Computed values

Li12TeMoN8 (P-4m2) by PET-OMat-S (machine-learned potential) => conventional cell volume 223.2 Å³, number of formula units Z 1
Al5As2Sb3 (R-3m) by LAK => conventional cell volume (hexagonal axes) 655.9 Å³, number of atoms in the cell 30, volume per atom 21.86 Å³
CaP2Se6Sn (P21, #4) by r²SCAN+rVV10 => conventional cell volume (Z = 2) 502.4 Å³
CaSeTe3Zn3 (R3m, #160) by r²SCAN => conventional cell volume (hexagonal axes) 726.8 Å³, number of formula units Z 3, volume per atom 30.28 Å³
AgLa2Nb (P4/nmm, #129) by r²SCAN => conventional cell volume 685.2 Å³, number of atoms in the cell 24
Br5NiTl2 (I4mm, #107) by SevenNet-l3i5 (machine-learned potential) (remark: doubtful: it relaxed to a cell whose proportions differ from the given one's by over 8%) => conventional cell volume (Z = 2) 538.9 Å³
Cl9Cu3Mo2 (Cm, #8) by r²SCAN => conventional cell volume 638.7 Å³, number of formula units Z 2
InPd2Sr2 (C2/c, #15) by GGA-PBEsol => conventional cell volume (Z = 4) 497.0 Å³, volume per atom 24.85 Å³